First-principles data

Calculations on V2Pt2SSe7 (P3m1) with PBE+D3(BJ) yield a unit cell volume of 236.5 Å³ and a number of atoms in the cell of 12.
Calculations on Rb3BiAs6Se12 (P-3, trigonal) with DFT-HSE06 yield a cell volume V of 718.8 Å³ and a number of atoms in the cell of 22.
With DFT-r2SCAN, we obtain for Pd8Pt11Zn5 (P4/mmm, tetragonal) a unit cell volume (Z = 1) of 353.8 Å³.
Calculations on Ga4Sb3P (P-43m) with CHGNet 0.3.0 (machine-learned potential) yield a conventional cell volume (8 atoms) of 216.2 Å³.
With r2SCAN+D3(BJ), we obtain for MgTlBi (F-43m, cubic) a volume of the unit cell of 352.6 Å³ and a number of atoms in the cell of 12.
With DFT-HSE06, we obtain for Sr2ScO3F (P4/nmm) a cell volume of 212.2 Å³ and a number of formula units Z of 2.
With DFT-r2SCAN, we obtain for In2Ga2As3Sb (Amm2, orthorhombic) a cell volume V of 433.0 Å³, a number of atoms in the cell of 16 and a volume per atom of 27.06 Å³.
Calculations on Zr8TaW (P-1, triclinic) with vdW-DF3-opt1 yield a cell volume of 210.6 Å³, a number of atoms in the cell of 10 and a volume per atom of 21.06 Å³.
With DFT-PBEsol, we obtain for MgHg4Te5 (I-4m2, tetragonal) a unit cell volume of 687.6 Å³, a number of formula units Z of 2 and a volume per atom of 34.38 Å³.
Calculations on MnPd8Ga2 (C2/m, monoclinic) with DFT-r2SCAN yield a volume of the conventional unit cell of 325.6 Å³, a number of formula units Z of 2 and a volume per atom of 14.80 Å³.
With SevenNet-0 (machine-learned potential), we obtain for Ti4H3F5 (P-43m, cubic) a unit cell volume (12 atoms) of 111.6 Å³ and a volume per atom of 9.297 Å³.
With PET-OMat-S (machine-learned potential), we obtain for Nb3Fe (C2/m, monoclinic) a cell volume (Z = 2) of 131.1 Å³ and a volume per atom of 16.39 Å³.
Calculations on inverse Heusler Mn2CoGe (F-43m, cubic) with CHGNet 0.3.0 (machine-learned potential) yield a unit cell volume of 189.6 Å³ and a number of formula units Z of 4.
With r2SCAN+rVV10, we obtain for Sr4BiAsO (I4mm, tetragonal) a unit cell volume (14 atoms) of 413.0 Å³ and a volume per atom of 29.50 Å³.
Calculations on Mg4CdS5 (I-4m2) with DFT-PBEsol yield a volume of the conventional unit cell (20 atoms) of 459.3 Å³.
With vdW-DF-cx, we obtain for ZrRhGa (P-6m2, hexagonal) a volume of the unit cell of 49.54 Å³ and a number of formula units Z of 1.